{"compound": "NaPt2S3", "space_group": "R-3m, rhombohedral", "method": "MACE-MPA-0 (machine-learned potential)", "unit cell volume (hexagonal axes, 36 atoms) [Å³]": 754.2}
{"compound": "KAgCu2Br4", "space_group": "I222, orthorhombic", "method": "r2SCAN", "cell volume (Z = 2) [Å³]": 457.2, "volume per atom [Å³]": 28.57}
{"compound": "KNaAl2Te4", "space_group": "I-4, tetragonal", "method": "HSE06", "cell volume V (16 atoms) [Å³]": 568.0}
{"compound": "SrHgSi", "space_group": "P63/mmc, hexagonal", "method": "PBEsol", "unit-cell volume (6 atoms) [Å³]": 152.5}